Computed values

DFT-HSE06 run on Mo2RhAl9 [P312] finished: unit cell volume = 178.5 Å³, number of formula units Z = 1
DFT-r2SCAN run on SnGe2O5 [P-1] finished: volume of the conventional unit cell = 187.7 Å³, number of atoms in the cell = 16
MACE-MPA-0 (machine-learned potential) run on Sn [P63/mmc] finished: volume of the conventional unit cell (8 atoms) = 285.2 Å³
DFT-r2SCAN run on ordered PbHf0.5Zr0.5O3 [Fm-3m] finished: unit cell volume = 570.0 Å³, number of atoms in the cell = 40
DFT-HSE06 run on Li2CaSn [Fm-3m] finished: unit cell volume = 331.2 Å³, number of formula units Z = 4
DFT-r2SCAN run on MgPdCuSi [F-43m] finished: volume of the unit cell = 221.0 Å³, number of atoms in the cell = 16
DFT-PBEsol run on BaPtZnIn [R3m] finished: volume of the conventional unit cell (hexagonal axes, 12 atoms) = 309.2 Å³, volume per atom = 25.77 Å³
DFT-PBEsol run on BaLa5Te8 [I-4] finished: unit cell volume = 891.0 Å³, number of atoms in the cell = 28
HSE06+D3 run on Bi2Se3 [R-3m] finished: volume of the conventional unit cell (hexagonal axes, 15 atoms) = 408.9 Å³
DFT-HSE06 run on 9R-ZnS finished: cell volume (hexagonal axes) = 359.5 Å³, number of atoms in the cell = 18
r2SCAN+D3 run on Ta2AlC MAX phase [P63/mmc] finished: volume of the unit cell (8 atoms) = 112.7 Å³
r2SCAN+U run on Cu2MnTiO6 [P2/m] finished: unit cell volume (20 atoms) = 204.2 Å³, volume per atom = 10.21 Å³
DFT-r2SCAN run on LiPbCl3 [Pm] finished: unit cell volume = 145.1 Å³, number of formula units Z = 1, volume per atom = 29.01 Å³
DFT-r2SCAN run on BaSc8Sn2Te8 [Pmma] finished: unit-cell volume (Z = 2) = 1117 Å³
DFT-r2SCAN run on AgMg2InTe4 [I-42m] finished: conventional cell volume (16 atoms) = 542.9 Å³, volume per atom = 33.93 Å³
DFT-r2SCAN run on Sc2PtCuGa4 [Amm2] finished: cell volume (Z = 2) = 261.4 Å³, volume per atom = 16.34 Å³
DFT-r2SCAN run on LiNi [P-6m2] finished: conventional cell volume = 21.98 Å³, number of atoms in the cell = 2
DFT-HSE06 run on Li2BeH(NH2)3 [P1] finished: conventional cell volume (Z = 1) = 105.6 Å³, volume per atom = 8.120 Å³
r2SCAN+rVV10 run on CsRb2Bi2Cl9 [P-3m1] finished: unit-cell volume = 451.2 Å³, number of formula units Z = 1
r2SCAN+rVV10 run on HgGeSe3 [C222] finished: unit cell volume = 543.8 Å³, number of formula units Z = 4
DFT-HSE06 run on ZrNiSi2 [Cmcm] finished: unit cell volume = 230.5 Å³, number of atoms in the cell = 16
DFT-r2SCAN run on V2SiS4 [Fd-3m] finished: unit cell volume = 986.7 Å³, number of formula units Z = 8, volume per atom = 17.62 Å³
PET-OMat-S (machine-learned potential) run on CrCdTe2 [R3m] finished: conventional cell volume (hexagonal axes, Z = 3) = 398.0 Å³
r2SCAN+D3(BJ) run on SrAgSi3 [I4mm] finished: conventional cell volume (10 atoms) = 193.4 Å³
DFT-HSE06 run on Fe2CoSi [C2/m] (remark: doubtful) finished: unit cell volume (Z = 2) = 97.44 Å³
DFT-PBE run on InAlO3 [C2/m] finished: volume of the unit cell = 243.4 Å³, number of atoms in the cell = 20
r2SCAN+rVV10 run on YMg3AsP2 [C2/m] finished: unit cell volume = 630.0 Å³, number of atoms in the cell = 28, volume per atom = 22.50 Å³
DFT-r2SCAN run on KBaSiP2 [Fmmm] finished: unit-cell volume = 1223 Å³, number of formula units Z = 8
DFT-PBEsol run on ordered PbMgSe0.5S0.5Te [Pm] finished: conventional cell volume = 210.4 Å³, number of atoms in the cell = 8
PET-OMat-S+D3(BJ) (machine-learned potential) run on BiAs7S12 [Pm] finished: volume of the unit cell = 430.4 Å³, number of formula units Z = 1
DFT-r2SCAN run on TlBa2Hf2TaO9 [P-3m1] finished: unit cell volume = 212.6 Å³, number of atoms in the cell = 15, volume per atom = 14.17 Å³
DFT-PBE run on pyrochlore Sb2Pb2O7 finished: unit cell volume = 1280 Å³, number of formula units Z = 8, volume per atom = 14.55 Å³